compound  method  remark  Allen–Feldman thermal conductivity κAF at room temperature [W/m-K]  thermal diffusivity coefficient at room temperature [mm²/s]
amorphous In₀.₇₅Ga₀.₂₅O₁.₅  r2SCAN+rVV10  a learned potential made the glass; this method failed its lab check; its conductivities tend to be low  0.794  0.318
amorphous O₇₁.₄₃P₂₈.₅₇  r2SCAN+rVV10  a learned potential made the glass; this method failed its lab check; its conductivities tend to be low  0.565  0.309
amorphous Se₈₁Ga₁₉  r2SCAN+rVV10  a learned potential made the glass; this method failed its lab check; its conductivities tend to be low  0.149  0.110
amorphous Sb58Se42  r2SCAN+rVV10  a learned potential made the glass; this method failed its lab check; its conductivities tend to be low  0.174  0.132
amorphous Sb₄₈Te₄₄Ga₈  r2SCAN+rVV10  a learned potential made the glass; this method failed its lab check; its conductivities tend to be low  0.151  0.127
amorphous ZnO-Ga₂O₃ (molar ratio 80.2:19.8)  r2SCAN+rVV10  a learned potential made the glass; this method failed its lab check; its conductivities tend to be low  0.796  0.297
amorphous SnO₂-Ga₂O₃-WO₃ (molar ratio 71:18.3:10.7)  r2SCAN+rVV10  a learned potential made the glass; this method failed its lab check; its conductivities tend to be low  0.795  0.322
amorphous Zr49Hf28Ta23 oxide  r2SCAN+rVV10  a learned potential made the glass; this method failed its lab check; its conductivities tend to be low  0.869  0.345